Q: What does PBEsol+DMFT at 600 K give for Mn2O3 in No. 43 (double counting: following, kelvin: 600)?
A: The magnetic-ion PDOS normalized to the total DOS at the poorer DMFT gap edge (0 when the gap is absent or determined by a wide band) is 66 %.

Q: What does r2SCAN give for V3Cr2OsSi2 in No. 115?
A: The formation enthalpy is -0.39 eV atom⁻¹.

Q: What does r2SCAN give for LuGaAl2 in No. 123?
A: The formation enthalpy is -0.46 eV atom⁻¹.

Task: estimate the r2SCAN result for CrB-type CaSi.
Answer: electronic DOS in a window of about ±0.2 eV centered on the Fermi energy 0.369 states/eV per atom, orientationally averaged unscreened plasma frequency 2.697 eV and ⟨ρλ⟩ (orientational average) 31.88 10⁻¹⁶ Ω m²

Q: What does r²SCAN+rVV10 give for Na2LiInAs2 in Ibam?
A: The crystallographic density Dx is 3.91 g/cm^3, the energy above the convex hull of competing phases is -16 meV/atom and the energy of cohesion is 2.74 eV atom⁻¹.

Q: What does GFN1-xTB (tight binding) give for GeC in No. 166 (+2.4% uniaxial strain along [0001])?
A: The calculated lowest direct band-gap energy E_dir is 0.923 eV.

Q: What does r2SCAN give for VNbCN in No. 25 (on the lattice of TaNbCN)?
A: The electronic DOS in a window of about ±0.2 eV centered on the Fermi energy is 0.774 states/eV per atom, the avg. Fermi velocity vF is 2.419 10⁵ m/s, the orientationally averaged unscreened plasma frequency is 3.769 eV and the ⟨ρλ⟩ (orientational average) is 10.12 10⁻¹⁶ Ω m².

Task: estimate the PBE result for NaHF2 in No. 166.
Answer: B0 31 GPa